Calculated properties

1. Nb5N6 (P63/mcm, No. 193): r2SCAN unit-cell volume 244.6 Å³, number of atoms in the cell 22
2. ordered Mg0.5Hg0.5Te (P3m1, No. 156): r2SCAN+rVV10 cell volume V (4 atoms) 122.9 Å³, volume per atom 30.73 Å³
3. Zn3HfS5 (Pmn21): r2SCAN+rVV10 unit cell volume (Z = 8) 1447 Å³
4. GaSbTe (Pnma): r2SCAN+rVV10 cell volume V 361.6 Å³, number of formula units Z 4
5. SrZn2O3 (Immm, No. 71): rigid-ion Morse (force field) volume of the unit cell (12 atoms) 144.9 Å³
6. SrTlGaP2 (C2/m, No. 12): r2SCAN cell volume 500.3 Å³, number of atoms in the cell 20, volume per atom 25.01 Å³
7. Ag2YInSe4 (I-4, No. 82): SevenNet-l3i5 (machine-learned potential) cell volume 486.0 Å³, number of formula units Z 2
8. K2GaInO4 (P2/m): LDA conventional cell volume 102.9 Å³, number of formula units Z 1